DFT results

* CaO4S in I41/a, #88: r²SCAN shifted to the HSE06 gap E_onset (direct absorption, α = 1/μm) 8.55 eV, calculated absorption onset relative to the band gap 0.29 eV, E_onset (direct absorption, α = 10/μm) 8.73 eV, direct-transition absorption coefficient α(589 nm) 0.00 per μm, ideal solar cell efficiency for a 0.5 μm thick absorber with direct absorption only 0.0 %